Computed values

compound, space group, theory, "unit-cell volume (hexagonal axes, 42 atoms) [Å³]", volume per atom [Å³]
CdMg6O7, "R-3m, no. 166", WC, 421.6, 10.04